{"formula": "Sc2NiGeSi", "sg": "C2/m", "xc": "r2SCAN", "remark": "metallic, and in good metals electrons carry most of the heat", "bulk-to-shear modulus ratio": 1.66, "speed of longitudinal sound waves [km/s]": 6.56, "transverse speed of sound [km/s]": 3.79, "mean sound velocity vm [km/s]": 4.21, "TD [K]": 493, "amorphous limit of the lattice thermal conductivity [W/(m K)]": 1.2}
{"formula": "ZrInSr₂O₆", "sg": "P2₁/c", "xc": "r2SCAN", "remark": "metallic, and in good metals electrons carry most of the heat", "bulk-to-shear modulus ratio": 2.30, "speed of longitudinal sound waves [km/s]": 6.10, "transverse speed of sound [km/s]": 3.20, "mean sound velocity vm [km/s]": 3.58, "TD [K]": 441, "amorphous limit of the lattice thermal conductivity [W/(m K)]": 1.2}
{"formula": "Ga₂AuAgSr", "sg": "Imm2", "xc": "r2SCAN", "remark": "metallic, and in good metals electrons carry most of the heat", "bulk-to-shear modulus ratio": 3.57, "speed of longitudinal sound waves [km/s]": 3.42, "transverse speed of sound [km/s]": 1.54, "mean sound velocity vm [km/s]": 1.74, "TD [K]": 186, "amorphous limit of the lattice thermal conductivity [W/(m K)]": 0.46}
{"formula": "Ga₄ZnIr₅", "sg": "P4/mmm", "xc": "r2SCAN", "remark": "metallic, and in good metals electrons carry most of the heat", "bulk-to-shear modulus ratio": 2.56, "speed of longitudinal sound waves [km/s]": 4.86, "transverse speed of sound [km/s]": 2.46, "mean sound velocity vm [km/s]": 2.76, "TD [K]": 343, "amorphous limit of the lattice thermal conductivity [W/(m K)]": 0.95}
{"formula": "ZnCo₅", "sg": "P6̄2m", "xc": "r2SCAN", "remark": "metallic, and in good metals electrons carry most of the heat", "bulk-to-shear modulus ratio": 2.31, "speed of longitudinal sound waves [km/s]": 5.88, "transverse speed of sound [km/s]": 3.08, "mean sound velocity vm [km/s]": 3.45, "TD [K]": 461, "amorphous limit of the lattice thermal conductivity [W/(m K)]": 1.4}
{"formula": "ScAg3In", "sg": "Cmcm", "xc": "r2SCAN", "remark": "metallic, and in good metals electrons carry most of the heat", "bulk-to-shear modulus ratio": 3.88, "speed of longitudinal sound waves [km/s]": 3.88, "transverse speed of sound [km/s]": 1.70, "mean sound velocity vm [km/s]": 1.92, "TD [K]": 215, "amorphous limit of the lattice thermal conductivity [W/(m K)]": 0.57}
{"formula": "CeAsO4", "sg": "P21/c", "xc": "r2SCAN+U", "bulk-to-shear modulus ratio": 2.23, "speed of longitudinal sound waves [km/s]": 5.50, "transverse speed of sound [km/s]": 2.92, "mean sound velocity vm [km/s]": 3.26, "TD [K]": 406, "amorphous limit of the lattice thermal conductivity [W/(m K)]": 1.1}
{"formula": "AuLi₂Sb", "sg": "F4̄3m", "xc": "r2SCAN", "remark": "metallic, and in good metals electrons carry most of the heat", "bulk-to-shear modulus ratio": 2.41, "speed of longitudinal sound waves [km/s]": 3.47, "transverse speed of sound [km/s]": 1.79, "mean sound velocity vm [km/s]": 2.01, "TD [K]": 230, "amorphous limit of the lattice thermal conductivity [W/(m K)]": 0.58}
{"formula": "In₂AgMg₆", "sg": "C2/m", "xc": "r2SCAN", "remark": "metallic, and in good metals electrons carry most of the heat", "bulk-to-shear modulus ratio": 2.42, "speed of longitudinal sound waves [km/s]": 4.24, "transverse speed of sound [km/s]": 2.19, "mean sound velocity vm [km/s]": 2.45, "TD [K]": 263, "amorphous limit of the lattice thermal conductivity [W/(m K)]": 0.62}
{"formula": "Bi₂ZnBa", "sg": "I4/mmm", "xc": "r2SCAN+rVV10", "remark": "metallic, and in good metals electrons carry most of the heat", "bulk-to-shear modulus ratio": 1.65, "speed of longitudinal sound waves [km/s]": 2.93, "transverse speed of sound [km/s]": 1.70, "mean sound velocity vm [km/s]": 1.88, "TD [K]": 177, "amorphous limit of the lattice thermal conductivity [W/(m K)]": 0.35}
{"formula": "CdLiKS₂", "sg": "P3m1", "xc": "r2SCAN", "bulk-to-shear modulus ratio": 1.74, "speed of longitudinal sound waves [km/s]": 4.53, "transverse speed of sound [km/s]": 2.59, "mean sound velocity vm [km/s]": 2.87, "TD [K]": 300, "amorphous limit of the lattice thermal conductivity [W/(m K)]": 0.66}
{"formula": "CoZr₁₀Sb₅", "sg": "I422", "xc": "r2SCAN", "remark": "metallic, and in good metals electrons carry most of the heat", "bulk-to-shear modulus ratio": 1.96, "speed of longitudinal sound waves [km/s]": 5.12, "transverse speed of sound [km/s]": 2.82, "mean sound velocity vm [km/s]": 3.15, "TD [K]": 337, "amorphous limit of the lattice thermal conductivity [W/(m K)]": 0.77}